Calculated properties

| Crystal | Space group | Case | Functional | Remark | Result |
|---|---|---|---|---|---|
| NaCuTa2O6(221) surface | P4_2/nmc, #137 | - | r²SCAN | may be polar | surface energy 1.4 J/m² |
| Mn2Fe3Co2 | - | slab cut parallel to the (110) plane, thickness ≈ 11 Å, indices referred to the ordered cell, Pd substituted for the outermost Co | r²SCAN | - | magnetic moment 2.6 μB per atom |
| LiCuCO3 | Ibca | - | HSE | - | calculated band gap 4.2 eV |
| Ca3AgIn12 | P4/mmm | - | r²SCAN | - | volume 25 Å³ per atom |
| Ca2InN | P63/mmc | (20-21) surface | r²SCAN | - | surface energy 0.6 J/m² |
| zinc-blende boron nitride | - | Ni diffusing interstitially, q = 0 | RPA+ on r²SCAN's orbitals | this method missed its lab check | migration barrier (in all three dimensions) 1.30 eV |
| TaIrCo4 | F-43m | +0.75% biaxial strain in the (001) plane | DFT-LDA | doubtful | volume 12 Å³ per atom |
| VPt3S2Se6 | - | Pt-site Rh (Rh_Pt) (site 3 of 3) in a sheet, dopant: Rh, 16.7% | mBEEF | - | calculated widest gap near the Fermi level 0.336 eV; calculated gap between filled and empty levels 0.336 eV |
| ZnTeO4 | P2/c, #13 | - | PET-OMAD-S (machine-learned potential) | - | bulk modulus 134 GPa |
| ZnMnO2 | I-42d | - | r²SCAN+U | - | field gradient Vzz (Zn) -0.30 ×10²¹ V/m²; field gradient's asymmetry (Zn) 0.00; quadrupole coupling size (Zn) 0.880 MHz; highest NQR line (Zn) 0.264 MHz; field gradient Vzz (Mn) 1.02 ×10²¹ V/m²; field gradient's asymmetry (Mn) 0.00 |
| TlCoRhO4 | Pmmn | (010) surface | r²SCAN | - | adsorption energy of O by r2SCAN 3.61 eV |
| CsPbPuI6 | P312, #149 | - | r²SCAN+rVV10 | - | magnetic moment 0.6 μB per atom |